{"compound": "wurtz-kesterite Li2ZnGeSe4", "method": "r2SCAN+rVV10", "unit cell volume [Å³]": 368.8, "number of atoms in the cell": 16}
{"compound": "Ge1 Sr2 Zn3", "space_group": "Pmm2", "method": "HSE", "unit cell volume [Å³]": 154.5, "number of atoms in the cell": 6}
{"compound": "yttrium tantalate", "space_group": "Cmc21", "method": "SevenNet-l3i5 (machine-learned potential)", "unit cell volume [Å³]": 327.4, "number of atoms in the cell": 24, "volume per atom [Å³]": 13.64}
{"compound": "Al1 Cs1 Te2", "space_group": "Ama2", "method": "HSE", "unit cell volume [Å³]": 768.1, "number of formula units Z": 4}
{"compound": "thulium oxyiodide", "space_group": "P4/nmm", "method": "GGA-PBE", "unit cell volume (Z = 2) [Å³]": 156.4}
{"compound": "potassium sodium niobate", "space_group": "Pm", "method": "r²SCAN", "unit cell volume [Å³]": 127.3, "number of atoms in the cell": 10}
{"compound": "Cd1 Na2 S4 Sn1", "space_group": "C2", "method": "revPBE+D3", "remark": "it relaxed far from the starting structure", "unit cell volume [Å³]": 341.4, "number of atoms in the cell": 16}
{"compound": "Al1 La2 Pd1", "space_group": "P4/mmm", "method": "OFR2", "unit cell volume [Å³]": 100.7, "number of formula units Z": 1}